Computed values

Formula  Case  Functional  Remark  Association energy (F$_{\mathrm{O}}^{-1}$ + V$_{\mathrm{O}}^{-1}$ -> (F$_{\mathrm{O}}$–V$_{\mathrm{O}}$)$^{-2}$, positive = bound) [eV]
wurtzite beryllia  F–vacancy defect pair (F$_{\mathrm{O}}$–V$_{\mathrm{O}}$)  r2SCAN  F_O–v_O(-2) has rearranged away from the named sites  1.54